First-principles data

W3Mo [Fm-3m], (110) surface by RPBE -> adsorption energy of intact H2O (RPBE) -0.35 eV
RbGaCr2O8(100) surface [C2/m], outermost layer O, subsurface O by r²SCAN -> theoretical surface band gap 2.16 eV
Sm2MnTiO6 [P21/c] by r2SCAN+U -> lowest optical phonon frequency 81 cm^-1
ordered Rb2S0.5Se0.5 [R-3m] by rVV10 -> frequency of the lowest Γ-point optical mode (negative values denote imaginary frequencies) 42.00 cm^-1
Ni2P/β-Ga2O3 (100) interface by r2SCAN with HSE06 band edges (remark: this method failed its lab check) -> ΦBn 0.47 eV, ΦBp 3.72 eV
MnPaReO6 [P-31c] by r2SCAN+U -> saturation magnetization 0.30 T
P6/mmm YSi2(10-11) on R3m MoS2(0001) by r2SCAN+rVV10 (remark: this method failed a lab check: work of separation) -> work of separation 0.46 J/m²
Mg2TiZn6 [P6/mmm] by vdW-DF -> ΔHf -0.20 eV per atom